Computed values

Ge3 K2 P2 S10 Sc12 (space group C2/m) was studied in DFT-r2SCAN, where its cell volume (58 atoms) equals 1244 Å³.
Within PBE+U, KMnTiO4 (space group Pmc21) is found to have a cell volume of 354.5 Å³ and a number of formula units Z of 4.
CdZnSiTe4 (space group Aem2) was studied in PET-OMat-S (machine-learned potential), where its cell volume equals 940.8 Å³ and its number of atoms in the cell equals 28.
Within DFT (LDA), Ge1 S1 (space group P4/nmm) (remark: doubtful) is found to have a cell volume of 73.95 Å³, a number of formula units Z of 2 and a volume per atom of 18.49 Å³.
Ag1 Cu1 In2 Te4 (space group I-42m) was studied in DFT-r2SCAN, where its cell volume (Z = 2) equals 513.7 Å³.
Mg1 Na1 P1 (space group P4/nmm) was studied in DFT-HSE06, where its cell volume equals 127.6 Å³ and its number of formula units Z equals 2.
Within DFT-PBEsol, Al1 Pd2 (space group C2/m) is found to have a cell volume of 170.9 Å³ and a number of atoms in the cell of 12.
Within PET-OMAD-S (machine-learned potential), KNaCd2Sb2 (space group P-3m1) is found to have a cell volume of 174.0 Å³ and a number of formula units Z of 1.